Calculations on Cu2Ga2Se3Te (C2) with r2SCAN meta-GGA yield an electron effective mass of 0.07 m_e.
With r2SCAN meta-GGA, we obtain for Na4Er3BiS8 (R-3m) an electron effective mass of 0.69 m_e.
Calculations on SrAcGaS4 (P2_1/m) with r2SCAN+rVV10 yield an electron effective mass of 0.61 m_e.
Experimentally, SrO (Fm-3m) at ambient pressure has an electron mass of 0.77 m_e (polaron, Hall mobility). Calculations on SrO (Pm-3m) (at 5 GPa) with DFT (PBEsol) yield an electron effective mass of 0.47 m_e.